| Crystal | Symmetry | Method | States at the Fermi level [per eV per atom] |
|---|---|---|---|
| CaMg2In | F-43m, no. 216 | r²SCAN | 0.30 |
| Ca2SnBiN | P4/mmm, no. 123 | r²SCAN | 0.20 |
| Sr2Ag3 | Immm, no. 71 | r²SCAN | 0.39 |
| MnAu6Ge | I4/mmm, no. 139 | r²SCAN | 0.30 |
| Ti6MnRu5 | Immm, no. 71 | r²SCAN | 0.24 |
| Ce2SbO2 | I4/mmm, no. 139 | r²SCAN | 1.35 |
| Ba2Pd4AgGa3 | P-4m2 | r²SCAN | 0.46 |
| Na2Ag2PuTe4 | C2/m, no. 12 | r2SCAN+rVV10 | 0.30 |